DFT-r2SCAN gives Zr2Ni3AgAl2 intermetallic (No. 156) a 400–700 nm absorption cross section per volume of a sphere in water in the small-particle limit of 11 μm²/μm³ and a 700–1350 nm absorption cross section per volume of a sphere in water in the small-particle limit of 7.0 μm²/μm³.
DFT (LDA) predicts that Mn6SiGeC2 (No. 121) (+3% biaxial strain in the (001) plane) has a density of states N(E) averaged over approximately EF ± 0.2 eV of 0.870 states/eV per atom, a spin polarization P close to the Fermi level of -7.74 % and a largest local spin magnetic moment μ_spin of 2.335 μB.
DFT-HSE06 predicts that SrMg2Bi2 intermetallic (No. 139) has a computed minimum direct band gap of 0.59 eV, a computed electronic band gap Eg with SOC included of 0.16 eV and a computed smallest direct gap including spin–orbit coupling (SOC) of 0.24 eV.
r2SCAN+rVV10 with HSE06 band edges predicts that a Be_B center in K3BAs2 (No. 15) (remark: further charges may be stable) has a charge-state transition level (0/-) referenced to the VBM of 0.94 eV and a charge-state transition level (0/-) under the CBM of 1.16 eV.